According to r2SCAN, orthorhombic VMoB<sub>2</sub> (space group Pmc2<sub>1</sub>, No. 26) has a small-sphere absorption in water over the 400–700 nm range of 14 μm²/μm³ and a small-sphere absorption in water over the 700–1350 nm range of 5.2 μm²/μm³. At the r2SCAN level, tetragonal Sc<sub>2</sub>RuC<sub>2</sub> (space group P4/mbm, No. 127) shows a small-sphere absorption in water over the 400–700 nm range of 13 μm²/μm³ and a small-sphere absorption in water over the 700–1350 nm range of 3.9 μm²/μm³. At the r2SCAN level, tetragonal Pd<sub>5</sub>Ag<sub>2</sub>Sb (space group I4/mmm, No. 139) shows a small-sphere absorption in water over the 400–700 nm range of 18 μm²/μm³ and a small-sphere absorption in water over the 700–1350 nm range of 3.9 μm²/μm³. At the r2SCAN level, rhombohedral hafnium tin carbide (space group R3m, No. 160) shows a small-sphere absorption in water over the 400–700 nm range of 13 μm²/μm³ and a small-sphere absorption in water over the 700–1350 nm range of 6.8 μm²/μm³. At the r2SCAN level, ScHfIrGa (space group P4mm) shows a small-sphere absorption in water over the 400–700 nm range of 15 μm²/μm³ and a small-sphere absorption in water over the 700–1350 nm range of 4.8 μm²/μm³. At the r2SCAN level, Ba2In6Ge3 (space group P-62m) shows a small-sphere absorption in water over the 400–700 nm range of 11 μm²/μm³ and a small-sphere absorption in water over the 700–1350 nm range of 4.1 μm²/μm³. According to r2SCAN, orthorhombic BaCaGe<sub>3</sub> (space group Cmcm, No. 63) has a small-sphere absorption in water over the 400–700 nm range of 14 μm²/μm³ and a small-sphere absorption in water over the 700–1350 nm range of 8.8 μm²/μm³. According to r2SCAN, tetragonal Sr<sub>2</sub>ZnAl<sub>4</sub>Si<sub>3</sub> (space group P-4m2, No. 115) has a small-sphere absorption in water over the 400–700 nm range of 12 μm²/μm³ and a small-sphere absorption in water over the 700–1350 nm range of 4.6 μm²/μm³.